DFT results

When trigonal ZrS2O6 (P-3m1, #164) is calculated with r2SCAN+D3(BJ), the volume of the conventional unit cell is 131.0 Å³ and the number of formula units Z is 1.
We ran r2SCAN+rVV10 on CaAl2As2 (P63/mmc) and found that its volume of the conventional unit cell (10 atoms) is 230.3 Å³.
When tetragonal Sn3MgSr (I-4m2, #119) is calculated with r²SCAN, the volume of the conventional unit cell is 298.1 Å³ and the number of atoms in the cell is 10.
We ran r²SCAN on monoclinic Al2Zn3HgCu2Te8 (C2, #5) and found that its volume of the conventional unit cell is 920.0 Å³, its number of formula units Z is 2 and its volume per atom is 28.75 Å³.